Simulation summary

Compound & Symmetry & Case & Method & Remark & Result \\
\hline
Mg$_{2}$TiRh$_{5}$B$_{2}$ & P4/mbm & - & r2SCAN & - & electron phonon coupling lambda 0.17; three lowest branches share of lambda 7 %; superconducting temperature 0.00 K; superconducting temperature anisotropic 0.00 K; Sommerfeld coefficient with phonon enhancement 5.8 mJ/(K² mol of formula units); states of both spins at Fermi level 0.21 per eV per atom \\
LaAu$_{2}$In$_{2}$ & P4/nmm & - & r2SCAN & - & unscreened plasma energy of free electrons 4.88 eV; least unscreened plasma energy over polarisations 4.44 eV; lowest plasmon 10.41 eV; plasmonic quality −ε1/ε2 at 633 nm 0.53; sunlight absorbed by an opaque piece 39 %; daylight through a 10 nm film 36 % \\
Cs$_{2}$CuCdCl$_{6}$ & I4/mmm & - & r²SCAN+U+rVV10 & - & formation energy -1.6 eV/atom \\
hafnium indium carbide MAX phase & P6$_{3}$/mmc & - & HSEsol & - & formation energy -0.9 eV/atom \\
K$_{2}$S$_{3}$ (potassium trisulfide) & Cmc2$_{1}$ & - & r²SCAN+rVV10 and r²SCAN & - & elastic constant (C11) 44.5 GPa; elastic constant (C12) 18.6 GPa; elastic constant (C13) 12.1 GPa; elastic constant (C22) 31.7 GPa; elastic constant (C23) 13.9 GPa; elastic constant (C33) 31.8 GPa \\
bridgmanite (magnesium metasilicate) & - & $\mathrm{Mg_{Si}}$, in the growth that favours it most & r²SCAN with HSE06 band edges & further charges may be stable & formation energy with Fermi level in mid gap -1.46 eV \\
Li$_{3}$Tl$_{3}$MgCl$_{8}$ & R$\bar{3}$m & - & r²SCAN+rVV10 & - & formation energy -1.7 eV/atom \\
scheelite-type hafnium germanate & - & - & HSE06+D3 & - & elastic constant C33 368 GPa; elastic constant C44 90.4 GPa; elastic constant C66 115 GPa \\
CaAlNbIr$_{2}$ & I$\bar{4}$m2 & - & PBEsol & - & volume 19 Å³/atom \\
FeCoPt & P6$_{3}$/mmc & - & r2SCAN & - & electrons per atom (filled shells, Fe 3d) 6.6; band centre from the Fermi level (filled shells, Fe 3d) -3.10 eV; electrons per atom (filled shells, Co 3d) 7.8; band centre from the Fermi level (filled shells, Co 3d) -2.39 eV; electrons per atom (filled shells, Pt 5d) 9.0; band centre from the Fermi level (filled shells, Pt 5d) -3.85 eV \\
CoGa$_{2}$O$_{4}$ (cobalt gallate) & Imma & - & HSEsol & in its own antiferromagnetic order & net magnetic moment 0.0 μB/atom \\
Pb4ZrTi3O12 & I4mm & Ti on Zr's site, in the growth that favours it most & r²SCAN with HSE06 band edges & further charges may be stable; Its formation energy is below zero at every Fermi level, so either the crystal takes up this defect in bulk, or a competing phase that would limit it isn't listed & formation energy with Fermi level at valence band top (charge -2) 6.77 eV \\